[DD-RSH-CAM] MoO₆TeZn [#18], O-site N, 4c site (0.24, 0.18, 0.21): (2+/3+) level relative to the valence band maximum = 1.91 eV, (2+/3+) level's depth below the conduction band minimum = 3.11 eV, (1−/0) level relative to the valence band maximum = 2.00 eV, (1−/0) level's depth below the conduction band minimum = 3.02 eV
[r2SCAN with HSE06 band edges] Pt₂SiSnTi₂ [#6], Si-site B, on the 1a site, fractional coordinates 0.25, 0, 0.24: (0/1+) level relative to the valence band maximum = 0.12 eV, (0/1+) level's depth below the conduction band minimum = 1.31 eV, (1−/0) level relative to the valence band maximum = 0.15 eV, (1−/0) level's depth below the conduction band minimum = 1.28 eV
[r2SCAN+rVV10 with HSE06 band edges] KLaTe₂ [#166], La monovacancy (remark: further charges may be stable): (3−/2−) level relative to the valence band maximum = 1.24 eV, (3−/2−) level's depth below the conduction band minimum = 0.97 eV
[DFT-HSE06] Ca3Al2O6 [I4/mmm], O vacancy, site 8g at 0 0.5 0.08: (2−/1−) level relative to the valence band maximum = 4.07 eV, (2−/1−) level's depth below the conduction band minimum = 0.13 eV
[DD-RSH-CAM] Ba₄O₅Sr [#87], H interstitial: (1−/1+) level relative to the valence band maximum = 3.80 eV, (1−/1+) level's depth below the conduction band minimum = 1.00 eV
[DFT-HSE06] monoclinic aluminum niobate [#12], O-site Cl, Wyckoff 4i, at 0.37 0 0.81 in direct coordinates (remark: further charges may be stable): (0/1+) level relative to the valence band maximum = 3.87 eV, (0/1+) level's depth below the conduction band minimum = 0.80 eV
[DFT-HSE06] Si2ON2 [Cmc21], interstitial Au (remark: further charges may be stable): (0/1+) level relative to the valence band maximum = 3.68 eV, (0/1+) level's depth below the conduction band minimum = 2.90 eV, (1−/0) level relative to the valence band maximum = 4.07 eV, (1−/0) level's depth below the conduction band minimum = 2.51 eV
[PBE0] A-type lanthana, defect pair of O-site N and La-site Ge (remark: Ge_La–N_O(+6) may not be converged; Ge_La–N_O(+5) may not be converged): (5+/6+) level relative to the valence band maximum = 1.69 eV
[DFT-HSE06] gallium nitride, defect pair of Ga-site Ca and N-site As (remark: As_N–Ca_Ga can rearrange into a lower defect): (2+/3+) level relative to the valence band maximum = 0.40 eV, (2+/3+) level's depth below the conduction band minimum = 2.80 eV, (1+/2+) level relative to the valence band maximum = 0.52 eV, (1+/2+) level's depth below the conduction band minimum = 2.67 eV, (0/1+) level relative to the valence band maximum = 0.70 eV, (0/1+) level's depth below the conduction band minimum = 2.49 eV
[r2SCAN+rVV10 with HSE06 band edges] GaK₆Na₃Sb₄ [#194], H interstitial: (1−/1+) level relative to the valence band maximum = 0.77 eV, (1−/1+) level's depth below the conduction band minimum = 0.60 eV
[r2SCAN+rVV10 with HSE06 band edges] CuC₃NH₄I [#2], N-site Si: (0/1+) level relative to the valence band maximum = 0.35 eV, (0/1+) level's depth below the conduction band minimum = 1.68 eV, (1−/0) level relative to the valence band maximum = 1.19 eV, (1−/0) level's depth below the conduction band minimum = 0.84 eV
[r2SCAN with HSE06 band edges] AgPSr [#194], P-site C: (1−/0) level relative to the valence band maximum = 0.01 eV, (1−/0) level's depth below the conduction band minimum = 0.88 eV
[DFT-HSE06] Ag₂S₄SiZn [#7], S-site F, on the 2a site, fractional coordinates 0.82, 0.34, 0.72: (1−/1+) level relative to the valence band maximum = 2.54 eV, (1−/1+) level's depth below the conduction band minimum = 0.41 eV
[DD-RSH-CAM] GeInTe₃ [#148], H interstitial: (1−/1+) level relative to the valence band maximum = 0.97 eV, (1−/1+) level's depth below the conduction band minimum = 0.26 eV
[r2SCAN with HSE06 band edges] Aurivillius-phase SrBi2Ta2O9 [Cmc21], La on Sr's site (remark: further charges may be stable): (0/1+) level relative to the valence band maximum = 3.75 eV, (0/1+) level's depth below the conduction band minimum = 0.00 eV
[r2SCAN with HSE06 band edges] germanium disulfide [#122], Ge-site As: (0/1+) level relative to the valence band maximum = 1.82 eV, (0/1+) level's depth below the conduction band minimum = 1.88 eV, (1−/0) level relative to the valence band maximum = 1.98 eV, (1−/0) level's depth below the conduction band minimum = 1.72 eV
[DFT-HSE06] 2H-tin disulfide [#164], Sn-site Sb: (0/1+) level relative to the valence band maximum = 1.50 eV, (0/1+) level's depth below the conduction band minimum = 0.82 eV, (1−/0) level relative to the valence band maximum = 1.84 eV, (1−/0) level's depth below the conduction band minimum = 0.48 eV
[DD-RSH-CAM] Ga₃InO₆ [#2], In-site Mg (remark: further charges may be stable): (1−/0) level relative to the valence band maximum = 2.09 eV, (1−/0) level's depth below the conduction band minimum = 3.13 eV
[DFT-HSE06] Cu₂HgS₃SeSn [#8], Hg-site Er (remark: 4f levels left out): (0/1+) level relative to the valence band maximum = 0.62 eV, (0/1+) level's depth below the conduction band minimum = 0.00 eV
[DFT-HSE06] bismuth telluride [#12], Bi-site Zr, Wyckoff 4i, at 0.23 0 0.69 in direct coordinates: (0/1+) level relative to the valence band maximum = 0.54 eV, (0/1+) level's depth below the conduction band minimum = 0.00 eV
[r2SCAN+rVV10 with HSE06 band edges] BaSc₂Te₄ [#62], Sc-site Zr, 4c site (0.08, 0.25, 0.9): (0/1+) level relative to the valence band maximum = 0.82 eV, (0/1+) level's depth below the conduction band minimum = 0.22 eV
[DFT-HSE06] BaIn₂Se₄ [#70], interstitial Se (remark: further charges may be stable): (0/2+) level relative to the valence band maximum = 0.51 eV, (0/2+) level's depth below the conduction band minimum = 2.16 eV, (2−/0) level relative to the valence band maximum = 1.92 eV, (2−/0) level's depth below the conduction band minimum = 0.75 eV
[r2SCAN with HSE06 band edges] HfMg₂O₄ [#12], Mg-site Li (remark: further charges may be stable): (1−/0) level relative to the valence band maximum = 1.36 eV, (1−/0) level's depth below the conduction band minimum = 4.13 eV
[DD-RSH-CAM] CuGeLa₃S₇ [#173], S-site N, 6c site (0.11, 0.59, 0.73) (remark: further charges may be stable): (1−/0) level relative to the valence band maximum = 1.29 eV, (1−/0) level's depth below the conduction band minimum = 1.77 eV
[r2SCAN+rVV10 with HSE06 band edges] SeTeZn₂ [#122], Se-on-Zn antisite defect: (2−/1−) level relative to the valence band maximum = 1.51 eV, (2−/1−) level's depth below the conduction band minimum = 0.78 eV
[r2SCAN with HSE06 band edges] Sc₃Se₆Y [#11], Y-site Zr: (0/1+) level relative to the valence band maximum = 1.09 eV, (0/1+) level's depth below the conduction band minimum = 0.08 eV
[PBE0] cubic indium(III) oxide, defect pair of In-site Ge and O-site C (remark: at or just beyond a band edge in HSE06): (0/3+) level relative to the valence band maximum = 3.10 eV, (0/3+) level's depth below the conduction band minimum = 0.21 eV
[DFT-HSE06] Ba2Ge [Pnma], As on Ge's site (remark: further charges may be stable): (0/1+) level relative to the valence band maximum = 0.31 eV, (0/1+) level's depth below the conduction band minimum = 0.00 eV
[DFT-HSE06] amorphous Al3O3N, Eu on Al's site, mean over sites (remark: this method failed its lab check in oxides; a learned potential made the glass): (1−/0) level relative to the valence band maximum = 2.95 eV, (1−/0) level's depth below the conduction band minimum = 1.62 eV
[r2SCAN+rVV10 with HSE06 band edges] Rb2Pd3Se4 [Fddd], As on Se's site: (0/1+) level relative to the valence band maximum = 0.23 eV, (0/1+) level's depth below the conduction band minimum = 1.40 eV, (1−/0) level relative to the valence band maximum = 0.79 eV, (1−/0) level's depth below the conduction band minimum = 0.84 eV
[r2SCAN with HSE06 band edges] YSc3O6 [Ia-3], interstitial O: (1+/2+) level relative to the valence band maximum = 0.37 eV, (1+/2+) level's depth below the conduction band minimum = 5.04 eV, (0/1+) level relative to the valence band maximum = 0.91 eV, (0/1+) level's depth below the conduction band minimum = 4.50 eV, (2−/0) level relative to the valence band maximum = 1.82 eV, (2−/0) level's depth below the conduction band minimum = 3.59 eV
[r2SCAN with HSE06 band edges] Cu4SiP8 [I41/a], Si vacancy: (4−/3−) level relative to the valence band maximum = 1.75 eV, (4−/3−) level's depth below the conduction band minimum = 0.18 eV